| formula | symmetry | case | method | result |
|---|---|---|---|---|
| bismuth copper platinum sulfide BiCuPtS₃ | P2₁2₁2₁ | F-for-S substitution, site 4a: 0.24 0.13 0.91 | HSE06 | transition level (1+/1-) above Ev 0.89 eV; transition level (1+/1-) below Ec 0.39 eV |
| H₃S₂Zr₂ | R3m | - | r²SCAN | volume 12.2 Å3/atom |
| CuSbSrTe₃ | P2₁/m | negative charge carriers (e⁻) | HSE06 with spin–orbit coupling | Seebeck coefficient at 900 K and a carrier concentration of 1e+18 cm⁻³ -446 μV/K; Seebeck coefficient at 900 K and a carrier concentration of 1e+19 cm⁻³ -353 μV/K; Seebeck coefficient at 900 K and a carrier concentration of 1e+20 cm⁻³ -176 μV/K; Seebeck coefficient at 900 K and a carrier concentration of 1e+21 cm⁻³ -69 μV/K |
| 3R-AgInO₂ | - | - | optPBE-vdW | modulus of rigidity (Hill average) 29.68 GPa; Hill Young's modulus EH 81.59 GPa; elastic stiffness coefficient c11 157.8 GPa; elastic stiffness coefficient c12 63.70 GPa; elastic stiffness coefficient c13 72.07 GPa |